- ZrV4Mo (space group F-43m): GAM cell volume 372.4 Å³, number of formula units Z 4
- Hf3Ni2Si2Ge2 (space group Cm): r2SCAN+rVV10 unit cell volume 275.2 Å³, number of atoms in the cell 18
- Na2BaO (space group P4/nmm): r2SCAN+rVV10 unit cell volume 259.9 Å³, number of formula units Z 2, volume per atom 32.49 Å³
- Tl4Ac3ScS8 (space group R-3m): r2SCAN+rVV10 unit cell volume (hexagonal axes) 1386 Å³, number of formula units Z 3
- CuTaO3 (space group R-3c): DFT (r2SCAN) unit-cell volume (hexagonal axes) 330.0 Å³, number of formula units Z 6
- HfSnO4 (space group P-4m2): optB88-vdW volume of the conventional unit cell 70.41 Å³, number of atoms in the cell 6
- Al3B3N4As2 (space group P3m1): PET-OMAD-S+D3(BJ) (machine-learned potential) unit-cell volume (12 atoms) 144.9 Å³, volume per atom 12.07 Å³
- KNaHgSn (space group P21/m): r2SCAN+rVV10 unit-cell volume (8 atoms) 257.1 Å³, volume per atom 32.14 Å³
- YOF (space group P21/c): PET-OMat-S (machine-learned potential) unit-cell volume (Z = 4) 173.2 Å³
- LuCoC2 (space group P4/nmm): DFT-PBEsol volume of the conventional unit cell (8 atoms) 83.73 Å³
- RbAg2PS4 (space group I-42m): PET-OMat-S (machine-learned potential) volume of the conventional unit cell (Z = 2) 384.0 Å³
- TaPtAl2 (space group I4/mmm): PET-OMat-S (machine-learned potential) unit cell volume 127.6 Å³, number of formula units Z 2